Calculated properties

Formula  Space group  Case  Theory  Remark  Result
Ti$_4$CrMoNi$_2$  P4/mmm  -  HSE06  -  volume per atom 14.0 Å^3/atom
β-chromium phosphate  -  -  r2SCAN+U  -  bulk modulus B 134 GPa
ordered Mg$_{0.5}$Zn$_{0.5}$Te  P$\bar{4}$m2  Tb on the Zn site (Tb$_\text{Zn}$), at the defect's most favorable μ limit  r2SCAN+rVV10 with HSE06 band edges  further charges may be stable  defect formation energy at the valence band maximum (q = +1) -0.11 eV; defect formation energy at the valence band maximum (q = 0) 2.21 eV; defect formation energy at the valence band maximum (q = -1) 5.08 eV
C$_{24}$H$_{23}$NO$_5$S  P1  -  r2SCAN+rVV10  -  closest H–O contact distance 0.98 Å; closest H–N contact distance 1.02 Å; closest C–H contact distance 1.08 Å; closest C–O contact distance 1.21 Å; C–C nearest-neighbor distance 1.37 Å; closest C–S contact distance 1.71 Å
CaLa$_2$InO  P4/mmm  -  r2SCAN+rVV10  -  spectral reflectance R(λ) at 450 nm 48 %; spectral reflectance R(λ) at 550 nm 50 %; spectral reflectance R(λ) at 633 nm 54 %; spectral reflectance R(λ) at 650 nm 53 %
KNaSe  Pnma  -  r2SCAN+rVV10  -  mean Bader charge on potassium atoms 0.77 e; mean Bader charge on sodium atoms 0.82 e; mean Bader charge on selenium atoms -1.59 e
C6H10BF4N3O2  P21  -  r2SCAN+rVV10  -  E_above_hull 120 meV per atom; cohesive energy E$_c$ 4.75 eV per atom; density ρ 1.86 g cm⁻³
MnFe$_2$PdCo$_2$  P4mm  -  PBEsol  doubtful: it relaxed to a cell whose proportions differ from the given one's by over 8%  lowest Γ-point phonon frequency excluding acoustic modes (imaginary reported as negative) 98.90 cm⁻¹